Simulation summary

When RaAu (Pm-3m) is calculated with r2SCAN with the coupling to phonons, the Sommerfeld coefficient γ in r2SCAN is 6.57 mJ/(mol K²).
We ran r2SCAN with the coupling to phonons on Ba2CaGe2N2 (P21/m) and found that its Sommerfeld coefficient γ in r2SCAN is 3.37 mJ/(mol K²).
When NiPd$_3$Si$_4$ (P2$_1$/m) is calculated with r2SCAN with the coupling to phonons, the Sommerfeld coefficient γ in r2SCAN is 6.65 mJ/(mol K²).
When C14 Laves phase ScTc$_2$ is calculated with r2SCAN with the coupling to phonons, the Sommerfeld coefficient γ in r2SCAN is 20.53 mJ/(mol K²).
We ran r2SCAN with the coupling to phonons on TiVMoB6 (P6mm) and found that its Sommerfeld coefficient γ in r2SCAN is 11.43 mJ/(mol K²).
We ran r2SCAN with the coupling to phonons on LuBeGe (P$\bar{6}$m2) and found that its Sommerfeld coefficient γ in r2SCAN is 3.06 mJ/(mol K²).
When MgPt$_7$ (Fm$\bar{3}$m) is calculated with r2SCAN with the coupling to phonons, the Sommerfeld coefficient γ in r2SCAN is 33.52 mJ/(mol K²).